Calculated properties

r2SCAN, harmonic, at constant volume gives Ho4PdZn3 (#123) a lattice specific heat at 298 K in the harmonic approximation (r2SCAN) of 195.2 J/(mol K).

r2SCAN+rVV10, harmonic, at constant volume predicts that Mg2Pb2AsP3 (#5) has a lattice specific heat at 298 K in the harmonic approximation (r2SCAN) of 181.6 J/(mol K).

r2SCAN, harmonic, at constant volume predicts that Ti7Co16Ge8Bi (#225) has a lattice specific heat at 298 K in the harmonic approximation (r2SCAN) of 736 J/(mol K).

r2SCAN, harmonic, at constant volume gives ilmenite-type MgGeO3 (R-3) a lattice specific heat at 298 K in the harmonic approximation (r2SCAN) of 87.5 J/(mol K).